LaAu2Hg3 (space group P6/mmm) by r²SCAN → volume of the conventional unit cell 140.3 Å³, number of atoms in the cell 6
Ge$_2$STe (space group No. 123) by SevenNet-l3i5 (machine-learned potential) → volume of the conventional unit cell 95.83 Å³, number of formula units Z 1
SrIn2SnO6 (space group R3) by DFT-LDA → volume of the conventional unit cell (hexagonal axes) 399.3 Å³, number of formula units Z 3, volume per atom 13.31 Å³
Pt$_3$NaSbTe$_5$ (space group No. 8) by r²SCAN → volume of the conventional unit cell (20 atoms) 609.8 Å³
Nb$_2$HfCN$_2$ (space group No. 164) by PW91 → volume of the conventional unit cell 67.99 Å³, number of atoms in the cell 6
HgPbCs$_2$Br$_6$ (space group No. 123) by GGA-PBEsol → volume of the conventional unit cell 373.0 Å³, number of formula units Z 1
LaPt2BeSi (space group P4/nmm) by GGA-PBE → volume of the conventional unit cell (Z = 2) 175.9 Å³, volume per atom 17.59 Å³
MgZnIn4S8 (space group F-43m) by SevenNet-0 (machine-learned potential) → volume of the conventional unit cell 1265 Å³, number of formula units Z 4
Zr$_{12}$BeCa$_7$O$_{32}$ (space group No. 8) by r²SCAN → volume of the conventional unit cell (104 atoms) 1486 Å³
RuLi$_2$Br$_6$ (space group No. 148) by DFT-LDA → volume of the conventional unit cell (hexagonal axes) 602.8 Å³, number of atoms in the cell 27, volume per atom 22.32 Å³
GaCuNi$_3$Ge (space group No. 187) by r²SCAN → volume of the conventional unit cell (Z = 1) 70.44 Å³, volume per atom 11.74 Å³
ScCsBr$_2$Cl (space group No. 123) by rev-vdW-DF2 → volume of the conventional unit cell 149.3 Å³, number of formula units Z 1
Ga$_2$NiY (space group No. 166) by HSE → volume of the conventional unit cell (hexagonal axes, Z = 3) 217.8 Å³
Fe7Be2 (space group R-3) by r²SCAN → volume of the conventional unit cell (hexagonal axes) 291.9 Å³, number of formula units Z 3, volume per atom 10.81 Å³
Zn$_3$SbI$_3$ (space group No. 6) by GGA-PBEsol → volume of the conventional unit cell 232.2 Å³, number of atoms in the cell 7
Co8InGaAl6 (space group Fmmm) by MACE-MPA-0 (machine-learned potential) → volume of the conventional unit cell 774.9 Å³, number of atoms in the cell 64, volume per atom 12.11 Å³
Lu$_2$SrH$_4$O$_2$ (space group No. 139) by r²SCAN → volume of the conventional unit cell 239.0 Å³, number of formula units Z 2
Al$_3$Co$_4$Si (space group No. 146) by PET-OMat-S (machine-learned potential) → volume of the conventional unit cell (hexagonal axes, 24 atoms) 282.0 Å³, volume per atom 11.75 Å³
Li3PH2 (space group P4mm) by r²SCAN+rVV10 → volume of the conventional unit cell 63.84 Å³, number of formula units Z 1
InAgAu$_3$ (space group No. 156) by GGA-PBE → volume of the conventional unit cell 105.2 Å³, number of formula units Z 1, volume per atom 21.05 Å³
CuNiSi (space group No. 216) by revPBE → volume of the conventional unit cell 165.3 Å³, number of formula units Z 4
kyanite-type Al2GeO5 (space group P-1) by r²SCAN → volume of the conventional unit cell (32 atoms) 309.8 Å³, volume per atom 9.680 Å³
CrTlP$_2$O$_7$ (space group No. 14) by r²SCAN+U → volume of the conventional unit cell (44 atoms) 587.4 Å³
ZnMgO$_2$ (space group No. 12) by GGA-PBE → volume of the conventional unit cell 158.2 Å³, number of atoms in the cell 16